DFT results

ZrTiN2 in R-3m
functional: linear response in r2SCAN
EPC constant λ calculated with r2SCAN: 0.81

LiLa2Mg16 in R3m
functional: linear response in r2SCAN
EPC constant λ calculated with r2SCAN: 0.33